According to rev-vdW-DF2, FeSCl7 [P1, triclinic] has a volume of 25.6 Å³ per atom. According to r2SCAN, NbIr2 [Cmcm, orthorhombic] has a volume of 15.3 Å³ per atom.